Computed values

We ran r²SCAN on Ti2Mo (No. 139) and found that its 3d-projected electron count per Ti site in the occupied bands is 2.8, its occupied Ti 3d band center relative to the Fermi level is -1.38 eV, its 4d-projected electron count per Mo site in the occupied bands is 5.6 and its occupied Mo 4d band center relative to the Fermi level is -1.77 eV.
When MnFe2PtPd2 (No. 12) is calculated with PET-OMat-S (machine-learned potential), the atomic volume is 14.3 A^3/atom.